* HgTeS3 (space group R3c, rhombohedral): r²SCAN gravimetric O2 uptake in the first step 13.2 %